Q: What does MGGAC give for orthorhombic ordered Ni₄Zn₂.₅Hg₀.₅Ge (space group Cmmm) (+2.4% biaxial strain in the (001) plane)?
A: The density of states N(E) averaged over approximately EF ± 0.4 eV is 0.459 states/eV per atom.

Q: What does DFT (PBEsol) give for O substituting for N (next to 3 Mo and 3 V) in trigonal Mo5 N8 V3 (space group P3̄m1) (1 in 16)?
A: The density of states N(E) averaged over approximately EF ± 0.4 eV is 0.481 states/eV per atom.